We ran r2SCAN+rVV10 on a (110) slab of layered perovskite Sr2TiO4 and found that its γ_surf is 1.2 J m⁻². We ran PBEsol on a (001) slab of monoclinic Co2PdNi6 (No. 12) (14.2 Å slab) and found that its γ_surf is 2.9 J m⁻². We ran r²SCAN on a (101) slab of tetragonal SrRu2P2 (No. 139) (outermost layer P, subsurface Ru) and found that its γ_surf is 1.6 J m⁻². We ran r²SCAN on a (001) slab of orthorhombic LaMgNi2 (No. 62) (without spin polarization) and found that its γ_surf is 1.0 J m⁻².